Computed values

SnCu2Y2 in Cmmm, No. 65 was studied in DFT-PBEsol (remark: without LO-TO splitting), where its highest phonon wavenumber at q = 0 (without LO–TO splitting) equals 203 1/cm. C4H4N6S4Zn in P212121, No. 19 was studied in r2SCAN+rVV10, where its closest N–H contact distance equals 1.01 angstrom, its closest C–N contact distance equals 1.30 angstrom, its closest C–S contact distance equals 1.73 angstrom and its closest Zn–N contact distance equals 2.00 angstrom. Within r2SCAN+rVV10, K2Cr2SiSe6 in C2/m is found to have a formation energy of -1.0 eV atom⁻¹. A neutral magnesium-on-silver antisite (site 4 of 5) in AlAg12Mg3 in P4/mmm, No. 123 (32 atoms per supercell) was studied in DFT-PBEsol, where its near-Fermi-level density of states (DOS, window half-width ≈ 0.4 eV) equals 0.312 states/eV per atom.